First-principles data

crystal, symmetry, case, functional, workfunction [eV]
ZrNi₂Ge₂ (100) surface, I4/mmm, 5.7 Å thick film, r2SCAN meta-GGA, 4.5